Calculated properties

At the HSE06 level, PbAu2Ti3 (#123) shows a volume of the unit cell (6 atoms) of 113.9 Å³.
At the r2SCAN level, Cd8Rb3KCs4Sb4As4 (#1) shows a volume of the unit cell of 800.7 Å³ and a number of formula units Z of 1.
At the r2SCAN level, Mn5Sr5O13 (#83) shows a volume of the unit cell (23 atoms) of 280.6 Å³.
According to MACE-MPA-0+D3(BJ) (machine-learned potential), Ba4AsBr5 (#71) has a volume of the unit cell of 787.9 Å³ and a number of atoms in the cell of 20.
At the r2SCAN level, Zr3TeO8 (Pc) shows a volume of the unit cell (Z = 2) of 296.6 Å³ and a volume per atom of 12.36 Å³.
At the r2SCAN level, Li8Sb2O7 (Cm) shows a volume of the unit cell (34 atoms) of 395.4 Å³.
According to PET-OMat-S+D3(BJ) (machine-learned potential), Sn3HfS8 (#156) has a volume of the unit cell of 269.6 Å³, a number of atoms in the cell of 12 and a volume per atom of 22.46 Å³.
At the RPBE level, AgAu (#6) shows a volume of the unit cell of 112.3 Å³ and a number of formula units Z of 3.
According to r2SCANh, Cu16Sr7RaSi8Se32 (#23) has a volume of the unit cell of 3059 Å³ and a number of atoms in the cell of 128.
According to HSE06, AcRbS2 (#194) has a volume of the unit cell (8 atoms) of 264.3 Å³.
At the r2SCAN+rVV10 level, Sn3PbSe4 (#221) shows a volume of the unit cell (8 atoms) of 219.0 Å³ and a volume per atom of 27.37 Å³.
According to r2SCAN+rVV10, Hf2TiNbTe2 (P4mm) has a volume of the unit cell of 138.4 Å³ and a number of atoms in the cell of 6.